PbInBr2F [Pmmn]; r2SCAN+rVV10; effective mass of holes in the a direction 0.51 m_e; effective hole mass parallel to b 0.58 m_e; hole effective mass along [001] 2.6 m_e
orthorhombic CaSn₄Te₅ [Immm]; r2SCAN+rVV10 shifted to the HSE06 gap; refractive index na at 589 nm 3.76; nb(589 nm) 3.08; refractive index for 589 nm light polarised parallel to the c-axis 4.13